[HSE06] amorphous Si–O (33.3 at.% Si and 66.7 at.% O), Sr substituting for Si (SrSi), site average (remark: this method missed its lab check; a learned potential made the glass; HSE06 spreads holes too much in silica): E_vert(-1→0) referenced to the valence band maximum = 1.46 eV, vertical charge transition level below the CBM, charge -1 to 0 = 6.03 eV, E_vert(-1→-2) referenced to the valence band maximum = 6.20 eV, vertical charge transition level below the CBM, charge -1 to -2 = 1.30 eV, E_vert(-2→-1) referenced to the valence band maximum = 2.46 eV, vertical charge transition level below the CBM, charge -2 to -1 = 5.03 eV